DFT results

1. Fr2GeH6 [Fm-3m]: G₀W₀@r2SCAN computed excess of the least direct gap over the band gap by G0W0, before the exciton 0.34 eV
2. Cs2NaYBi2 [Ibam, no. 72]: r2SCAN+rVV10 computed band gap 1.24 eV